Computed values

LDA predicts that Rb₂AuF [R-3m, rhombohedral] has a conduction-band effective mass of 0.42 mₑ. r2SCAN gives strontium metaantimonate [P6₃/mcm, hexagonal] an electron DOS effective mass of 0.44 mₑ, an effective density of states in the conduction band at 300 K of 7.3e+18 cm^-3, a spacing of the two lowest CBs of 0.76 eV, a hole effective mass of 2.3 mₑ, a mdh* of 3.7 mₑ and an effective valence band density of states (300 K) of 1.8e+20 cm^-3. r²SCAN+rVV10 shifted to the HSE06 gap gives Pb2CdO2I2 [C2/m] a principal refractive index at 589 nm (axis inclined 47° to c) of 2.44, a refractive index for 589 nm light polarised parallel to the b-axis of 2.54 and a refractive index at 589 nm for light polarized at 14° to a of 2.62. r²SCAN+rVV10 gives C₁₆H₁₃Br₄N [P-1, triclinic] an electron effective mass me* at 7° to [1−10] of 3.2 mₑ, an effective mass of electrons at an angle of 16° to the normal of the ab plane of 17 mₑ and an electron effective mass me* at 16° to [110] of 19 mₑ. HSE06 predicts that the Cd self-interstitial (Cdᵢ) in Cd₂ZnSe₃ [Imm2, orthorhombic] (remark: further charges may be stable) has a (+/2+) level relative to the valence band maximum of 1.64 eV, a (+/2+) level's depth below the conduction band minimum of 0.07 eV, a (0/+) level relative to the valence band maximum of 1.69 eV and a (0/+) level's depth below the conduction band minimum of 0.02 eV. r²SCAN+rVV10 predicts that AgC₂O₂ [P2₁/c, monoclinic] has a Vzz at the Ag nucleus of 7.44 ×10²¹ V/m² and a ηQ(Ag) of 1. HISS gives LaIBr₂ [Cmc2₁, orthorhombic] (+2% uniaxial strain along [100]) a calculated energy gap of 4.04 eV. HSE06, intrinsic part, bands filled at 300 K gives osmium digermanide [C2/m, monoclinic] a spin Hall conductivity (HSE06) of 10 ħ/e S/cm and a σSH (HSE06, spin ∥ spin current) of 13 ħ/e S/cm. r2SCAN predicts that Sc₄C₂P [Cmcm, orthorhombic] has a number of interstitial electrons per formula unit of 0.08. r2SCAN gives SrTiN₂ [P4/nmm, tetragonal] a 298 K rms displacement ⟨u_c²⟩^(1/2) of strontium atoms of 0.079 Å, an rms displacement of Sr perpendicular to c at 298 K of 0.083 Å, a 298 K rms displacement ⟨u_c²⟩^(1/2) of titanium atoms of 0.059 Å, an rms displacement of Ti perpendicular to c at 298 K of 0.059 Å, a 298 K rms displacement ⟨u_c²⟩^(1/2) of nitrogen atoms of 0.089 Å and an rms displacement of N perpendicular to c at 298 K of 0.079 Å. r²SCAN+rVV10 with HSE06 band edges gives an As-on-Se antisite defect (As(Se)) in HgIn₄As₄Se [R3m, rhombohedral] (in the growth that favours it most) a midgap formation energy of 0.81 eV. r²SCAN+rVV10 predicts that Pm-3m LiTl(100) on Pmn21 Cu2CdSiSe4(110) (remark: this method failed a lab check: work of separation) has a work of separation per unit area of 0.91 J/m^2. r²SCAN+rVV10 predicts that R3m MoS₂ (0001) covered by Pbam Ca₂SnO₄ (010) has a work of separation per unit area of 0.60 J/m^2, a shortest film–substrate distance of 3.07 Å and a potential step due to the interface dipole of -0.82 eV. r2SCAN gives KNO2 [P21/c] a calculated smallest valence-to-conduction band separation at the same k-point of 3.01 eV. r²SCAN+rVV10 with HSE06 band edges gives Fm-3m Rb₂Se (111) on a P4mm PbTiO₃ (100) substrate a VBO (Rb₂Se relative to PbTiO₃) of 1.56 eV and a CBO (Rb₂Se relative to PbTiO₃) of 1.34 eV. r2SCAN predicts that barium lithium orthosilicate [P6₃cm, hexagonal] has a formation energy relative to the convex hull of 0.0 meV per atom, a cohesive energy per atom of 5.52 eV per atom and a density of 4.03 g cm⁻³. r2SCAN predicts that La₃GeC [Pmc2₁, orthorhombic] has an occupied Ge 4p band centre relative to EF of -1.73 eV, a C 2p orbital occupancy per atom of 3.1 and an occupied C 2p band centre relative to EF of -1.86 eV. r2SCAN predicts that Y₃IrAu₂Zn₃ [P-62m, hexagonal] has a mean atomic volume of 20.2 Å³/atom. r2SCAN predicts that Y₅Ru [P4/mmm, tetragonal] has a plasma frequency of 1.70 eV, a √⟨v_F²⟩ of 1.96 ×10⁵ m/s, a ρλ of 35.5 ×10⁻¹⁶ Ω m², a lowest plasma frequency ωp of 1.34 eV, an ωp,max of 1.86 eV and a product of bulk resistivity and mean free path (ρ0λ) along the optimal axis of 30.0 ×10⁻¹⁶ Ω m². r2SCAN gives HfMn [Pm-3m, cubic] a formation energy per atom of 0.00 eV per atom. r2SCAN gives Zr₂AgGa₂ [P4/mbm, tetragonal] a color coordinate L* of 76, a color coordinate a* of 2, a b* (CIELAB color) of 0.00 and a metric chroma C*ab of 2. DD-r²SCANH gives K₂AcLaS₄ [P2/m, monoclinic] a calculated lowest direct bandgap of 4.506 eV. r²SCAN + SOC gives dibarium silicide [Pnma, orthorhombic] (remark: The undoped crystal's own electrons and holes change the coefficient by 10 μV/K or more up to 10¹⁸ per cm³ at 300 K, up to 10¹⁹ at 600 K and up to 10²⁰ at 900 K, and the second set's often at heavier doping and lower temperature too. Those values, of which some even have their sign reversed, hang on the gap, and on giving electrons and holes the same relaxation time. r2SCAN usually makes a gap too narrow. HSE06 gives these bands a gap of 0.32 eV) a ratio of electrical conductivity to relaxation time at 300 K without doping of 0.054 ×10¹⁸ per Ω m s, a ratio of electrical conductivity to relaxation time at 600 K without doping of 0.62 ×10¹⁸ per Ω m s and a ratio of electrical conductivity to relaxation time at 900 K without doping of 1.9 ×10¹⁸ per Ω m s. r2SCAN predicts that Cu₂Au₁₂Zn₅ [C2/m, monoclinic] has a maximum ρλ over the transport axes of 16.8 ×10⁻¹⁶ Ω m².